Calculated properties

At the r2SCAN level, L21 Co<sub>2</sub>MnAl shows a density of 7.33 g/cm³, an energy above competing phases of 7 meV/atom, a cohesive energy of 4.41 eV/atom and a states at Fermi level of 0.41 per eV per atom.

At the r2SCAN+rVV10 level, tetragonal Ag<sub>2</sub>BiSbTe<sub>4</sub> in I-4m2, #119 shows a states at the Fermi level of 0.22 per eV per atom.

According to LDA, orthorhombic V<sub>3</sub>Al in Cmmm, #65 has a density of states within about 0.2 eV of the Fermi level of 1.259 states/eV per atom and a mean Fermi velocity of 2.708 10⁵ m/s.

According to HSE06 with spin–orbit coupling, orthorhombic SnTe in Pnma, #62 has a undoped conductivity over relaxation time (c, 300 K) of 0.0014 ×10¹⁸ per Ω m s, a undoped conductivity over relaxation time (c, 600 K) of 0.12 ×10¹⁸ per Ω m s and a undoped conductivity over relaxation time (c, 900 K) of 0.64 ×10¹⁸ per Ω m s.

At the r2SCAN level, trigonal ordered Mg<sub>0.125</sub>Cd<sub>0.5</sub>Zn<sub>0.375</sub>S in P3m1, #156 shows a calculated band gap of 1.76 eV.

At the r2SCAN level, trigonal Mg<sub>7</sub>Au<sub>2</sub> in P-3m1, #164 shows a reflectance (450 nm) of 77 %, a reflectance (550 nm) of 80 %, a reflectance (633 nm) of 81 % and a reflectance (650 nm) of 81 %.

According to r2SCAN, orthorhombic Hf<sub>2</sub>CuN in Cmcm, #63 has a width of hyperbolic range of 0.00 eV and a mean interband ε2 from 800 to 2500 nm of 29.

According to B3PW91, LaAlGeN2O2 in P3m1 has a calculated band gap of 2.22 eV.

According to r2SCAN, Sr3Ga3Ge2NbO14 in P321 (at 600 K) has a frequency below which heat is carried (50%) of 53 cm-1 and a frequency below which heat is carried (90%) of 301 cm-1.

According to SevenNet-l3i5 (machine-learned potential), monoclinic Ta<sub>3</sub>VC<sub>2</sub>Si<sub>2</sub> in Pm, #6 has a shear modulus (Hill average) of 70.52 GPa, a Young's modulus (Hill average) of 186.5 GPa, a Poisson's ratio (Hill average) of 0.322, a longitudinal speed of sound in a polycrystal of 5.071 km/s, a transverse speed of sound in a polycrystal of 2.597 km/s and an elastic Debye temperature of 364.8 K.

At the r2SCAN+rVV10 level, CuInZrTeSe2 in Cmcm shows an electrons per atom (filled shells, Te 5s) of 1.7, a band centre from the Fermi level (filled shells, Te 5s) of -11.96 eV, an electrons per atom (filled shells, Te 5p) of 4.5, a band centre from the Fermi level (filled shells, Te 5p) of -3.47 eV, an electrons per atom (filled shells, Se 4p) of 4.6 and a band centre from the Fermi level (filled shells, Se 4p) of -3.74 eV.

At the PBEsol level, monoclinic CoCd<sub>2</sub>O<sub>3</sub> in Cc, #9 (remark: not the ground state) shows a density of states within about 0.4 eV of the Fermi level of 0.462 states/eV per atom, a spin polarisation near the Fermi level of -84.40 % and a largest spin moment on one atom of 2.454 μB.